Computed values

Formula & Symmetry & Theory & Energy below which phonons contribute half of the electrical resistivity at 77 K [meV] \\
\hline
4H-Au & P63/mmc & PBEsol+SOC & 8.6 \\
Zr12InAl3 & P4/mmm & DFT-r2SCAN & 16 \\
HfNi$_{2}$Si$_{2}$ & #139 & PBEsol+SOC & 15 \\
Mg2IrAg2 & I4/mmm & DFT-r2SCAN & 9.4 \\
Li$_{3}$Pb & #225 & PBEsol+SOC & 6.2 \\
ScAu$_{3}$ & #59 & PBEsol+SOC & 8.8 \\
Sc$_{3}$RhGaAl$_{2}$Ge$_{2}$ & #38 & DFT-r2SCAN & 19 \\